Calculated properties

DFT-r2SCAN predicts that RuMg [P1] (remark: the magnetic order is undecided) has a total spin moment of 0.00 μB/formula unit.